DFT results

PtCu3 [R-3m, No. 166]
functional: SevenNet-l3i5 (machine-learned potential)
conventional cell volume (hexagonal axes, 12 atoms): 158.3 Å³

AgBS2 [C2/m, No. 12]
functional: HISS
volume of the unit cell (Z = 4): 288.7 Å³

Ta2VTiC2 [P3m1, No. 156]
functional: revPBE
conventional cell volume: 79.36 Å³
number of formula units Z: 1
volume per atom: 13.23 Å³

NaLi3O [R3m, No. 160]
functional: r2SCAN meta-GGA
cell volume V (hexagonal axes): 246.6 Å³
number of formula units Z: 3